Simulation summary

When rhombohedral Ca₃YCrO₆ (space group R3̄c) is calculated with DFT (r2SCAN), the net moment is 0.00 μB per formula unit. We ran DFT-PBEsol on rhombohedral PdNi₃ (space group R3̄m) and found that its total magnetic moment is 2.29 μB/formula unit.